Simulation summary

According to DFT (r2SCAN), the (100) surface plane of BaNd2PtO5 (P4/mbm) (Nd-terminated, with 2 O beneath) (remark: 4f levels left out) has an empty surface states below conduction bottom of 0.72 eV and a tensile surface stress averaged over directions of 0.4 N/m.
According to r2SCAN+rVV10, the (100) surface plane of Ba3Sn2P4 (P21/c) (terminated by Ba (out of BaSn), with half a layer of P, half a layer of P, Sn, 2 Ba, Sn (out of BaSn) and P beneath) (remark: The ionisation energy lies outside the usual range, so it may be wrong) has an empty surface states below conduction bottom of 0.80 eV and a tensile surface stress averaged over directions of 0.4 N/m.
According to r2SCAN+rVV10, the (100) surface plane of tin(II) sulfate (Pnma) (terminated by O (out of SO), with S (out of SO) and 2 O beneath) has an empty surface states below conduction bottom of 0.29 eV and a tensile surface stress averaged over directions of -0.3 N/m.
At the r2SCAN+U level, the (31-1) surface plane of crednerite (CuMnO2) (CuMnO2-terminated, with CuMnO2 beneath) shows an empty surface states below conduction bottom of 0.37 eV and a tensile surface stress averaged over directions of -0.1 N/m.